LaAuNiZn (space group R3m, No. 160)
functional: r2SCAN+SOC
volume of the unit cell (hexagonal axes, Z = 3): 242.1 Å³
volume per atom: 20.17 Å³

KPd<sub>2</sub>Se<sub>3</sub> (space group P-3m1, No. 164)
functional: r2SCAN
volume of the unit cell (Z = 2): 310.0 Å³

K<sub>4</sub>PtPd (space group R-3m, No. 166)
functional: PBEsol
volume of the unit cell (hexagonal axes, 18 atoms): 649.8 Å³
volume per atom: 36.10 Å³

VIr<sub>2</sub>Rh (space group P4/mmm, No. 123)
functional: BEEF-vdW
volume of the unit cell: 56.33 Å³
number of atoms in the cell: 4